{"compound": "Na2UO2(BO3)", "space_group": "Cmcm", "method": "r²SCAN+U", "quadrupole coupling size (B) [MHz]": 2.47, "highest NQR line (B) [MHz]": 1.23}